Calculated properties

Compound; Space group; Case; Method; RPBE-calculated nitrogen adsorption energy ΔE_N* [eV]
LaCuZn; Pnma; (101) surface; RPBE; -1.14
tetragonal SrThCu2Ge2N2(111) surface; #99; -; RPBE; 0.33
monoclinic La4GeN3(101) surface; #11; -; RPBE; -0.47